DFT results

monoclinic K4MgCr2F11 in C2/c by r2SCAN+U → decomposition energy (negative if stable) 35 meV/atom
cubic FeNiAl2 in Fm-3m by r2SCAN → decomposition energy (negative if stable) 36 meV/atom, density of states at the Fermi level 0.31 per eV per atom
triclinic Fe5Ti3O12 in P1 by r2SCAN+U → decomposition energy (negative if stable) 17 meV/atom
tetragonal VW8AlSi2 in P42/mmc by r2SCAN → decomposition energy (negative if stable) 31 meV/atom, density of states at the Fermi level 0.45 per eV per atom
cubic MgAgSn in F-43m by PBE → decomposition energy (negative if stable) 3 meV/atom
trigonal CsBeVO4 in P-3m1 by r2SCAN+rVV10 → decomposition energy (negative if stable) 17 meV/atom
hexagonal ordered Ge0.5Si0.5As in P63/mmc by r2SCAN+rVV10 → decomposition energy (negative if stable) 29 meV/atom, cohesive energy (E_coh) 3.80 eV/atom
triclinic Hg3HfCl6 in P-1 by HSE06+D3 → decomposition energy (negative if stable) 19 meV/atom
orthorhombic Fe3Rh7 in Cmmm by r2SCAN → decomposition energy (negative if stable) 45 meV/atom, density of states at the Fermi level 0.91 per eV per atom
orthorhombic Nb5B3C in Cmcm by r2SCAN → decomposition energy (negative if stable) 79 meV/atom, cohesive energy (E_coh) 7.17 eV/atom, density of states at the Fermi level 0.38 per eV per atom
tetragonal ThMgSi in I4/mmm by r2SCAN → decomposition energy (negative if stable) -30 meV/atom
tetragonal SrNiSi in P4/nmm by r2SCAN+rVV10 → decomposition energy (negative if stable) 40 meV/atom, density of states at the Fermi level 0.54 per eV per atom